Task: estimate the r2SCAN meta-GGA result for Sc3O (P6_3/mcm) (remark: doubtful: the average over energy may be far from the value at the Fermi level itself, and can even change the other way).
Answer: density of states within about 0.2 eV of the Fermi level 0.912 states/eV per atom

Task: estimate the r2SCAN meta-GGA result for a (11-20) slab of TaMo2CN2 (P-6m2) (film thickness 7.2 Å).
Answer: density of states within about 0.2 eV of the Fermi level 0.478 states/eV per atom

Q: What does r2SCAN meta-GGA give for MnHfSb2 (P-3m1)?
A: The density of states within about 0.2 eV of the Fermi level is 0.422 states/eV per atom, the mean Fermi velocity is 6.122 10⁵ m/s, the spin polarisation near the Fermi level is 5.91 % and the largest spin moment on one atom is 3.699 μB.

Q: What does r2SCAN+rVV10 give for a (100) slab of MgHf2Ni2 (P4/mbm) (film thickness 14.4 Å)?
A: The density of states within about 0.2 eV of the Fermi level is 0.718 states/eV per atom.

Q: What does HSE06 hybrid DFT give for Co2GaAl (Fm-3m)?
A: The density of states within about 0.2 eV of the Fermi level is 0.242 states/eV per atom and the mean Fermi velocity is 4.492 10⁵ m/s.

Q: What does r2SCAN meta-GGA give for LaNi2Ga2 (I4/mmm)?
A: The density of states within about 0.2 eV of the Fermi level is 0.859 states/eV per atom.

Q: What does HSE06 hybrid DFT give for WAl3 (I4/mmm)?
A: The density of states within about 0.2 eV of the Fermi level is 0.498 states/eV per atom and the mean Fermi velocity is 5.781 10⁵ m/s.

Task: estimate the vdW-DF3-opt2 result for Hf2TiSe4Te2 (C2/m).
Answer: density of states within about 0.2 eV of the Fermi level 0.293 states/eV per atom

Task: estimate the SCAN result for HfNiSi2 (Pmn21) (on the lattice of NiPtSi2).
Answer: density of states within about 0.2 eV of the Fermi level 0.287 states/eV per atom

Q: What does DFT-LDA give for Cu2PtIn (I4/mmm) (fixed Rh2PtIn cell)?
A: The density of states within about 0.2 eV of the Fermi level is 0.350 states/eV per atom and the mean Fermi velocity is 9.953 10⁵ m/s.

Q: What does DFT-LDA give for a (010) slab of RhPtGe2 (Pmn2_1) (film thickness 16.6 Å)?
A: The density of states within about 0.2 eV of the Fermi level is 0.429 states/eV per atom.

Task: estimate the DFT-LDA result for La4As3Sb (Cmmm).
Answer: density of states within about 0.2 eV of the Fermi level 0.129 states/eV per atom

Task: estimate the DFT (PBEsol) result for CaIn2As (P4/mmm).
Answer: density of states within about 0.2 eV of the Fermi level 0.398 states/eV per atom, mean Fermi velocity 7.751 10⁵ m/s, shear modulus (Hill average) 14.45 GPa, Young's modulus (Hill average) 39.28 GPa, elastic constant C11 74.51 GPa and elastic constant C12 49.80 GPa

Task: estimate the r2SCAN meta-GGA result for BaCrS2 (P4/nmm) (+3% biaxial strain in the (001) plane, other dimensions held).
Answer: density of states within about 0.2 eV of the Fermi level 0.164 states/eV per atom, spin polarisation near the Fermi level 100 % and largest spin moment on one atom 3.352 μB

Q: What does r2SCAN meta-GGA give for Ni3Al (Fm-3m)?
A: The density of states within about 0.2 eV of the Fermi level is 0.698 states/eV per atom and the mean Fermi velocity is 3.069 10⁵ m/s.

Q: What does HSE12s give for Ba2PdHg3Ga4 (P-4m2) (fixed Ba2PdAu3Ga4 cell)?
A: The density of states within about 0.2 eV of the Fermi level is 0.325 states/eV per atom.